HfNiGe (Pnma, no. 62), Ni 2p core-level photoemission, reference: NiAl, in space group 221 by r²SCAN => binding energy with respect to EF 852.78 eV, core-level shift -0.02 eV, ΔBE (initial-state contribution) 0.09 eV, core-hole screening contribution to the binding energy shift -0.11 eV
hexagonal Mn₅Si₃, Mn 2p core-level photoemission, reference: ferromagnetic MnP, in space group 62 by r²SCAN => binding energy with respect to EF 638.48 eV, core-level shift -0.22 eV, ΔBE (initial-state contribution) -0.63 eV, core-hole screening contribution to the binding energy shift 0.41 eV
BiTi₈O₇ (Cmmm, no. 65), Bi 4f core-level photoemission, reference: bismuth, in space group 166 by r²SCAN => binding energy with respect to EF 157.31 eV, core-level shift 0.31 eV, ΔBE (initial-state contribution) 0.47 eV, core-hole screening contribution to the binding energy shift -0.16 eV
BaPtSi (P2₁3, no. 198), Pt 4f7/2 core-level photoemission by HSE => binding energy with respect to EF 70.83 eV
B20 PdGa, Pd 3d core-level photoemission, reference: palladium, in space group 225 by r²SCAN => binding energy with respect to EF 336.61 eV, core-level shift 1.53 eV, ΔBE (initial-state contribution) 0.83 eV, core-hole screening contribution to the binding energy shift 0.70 eV
Ca₆In₂O (Fm-3m, no. 225), Ca 2p core-level photoemission, reference: calcium, in space group 225 by r²SCAN => binding energy with respect to EF 345.64 eV, core-level shift -0.56 eV, ΔBE (initial-state contribution) -0.69 eV, core-hole screening contribution to the binding energy shift 0.12 eV
inverse perovskite Sc₃InN, N 1s core-level photoemission by HSE => binding energy with respect to EF 396.58 eV